First-principles data

Task: estimate the DFT (r2SCAN) result for Co<sub>4</sub>Ni<sub>15</sub>Zn (P4/mmm).
Answer: mean atoms-in-molecules (AIM) basin volume for Co 10.3 Å³, mean atoms-in-molecules (AIM) basin volume for Ni 10.8 Å³ and mean atoms-in-molecules (AIM) basin volume for Zn 10.4 Å³

Task: estimate the DFT (r2SCAN) result for PdInIrO<sub>6</sub> (P-31c).
Answer: mean atoms-in-molecules (AIM) basin volume for Pd 10.8 Å³, mean atoms-in-molecules (AIM) basin volume for In 12.1 Å³, mean atoms-in-molecules (AIM) basin volume for Ir 11.2 Å³ and mean atoms-in-molecules (AIM) basin volume for O 11.7 Å³